Computed values

When monoclinic Cu2CdGeS2Te2 in C2, no. 5 is calculated with HSE06, the mean distance from Cu to its 2 nearest neighbours is 2.326 Å.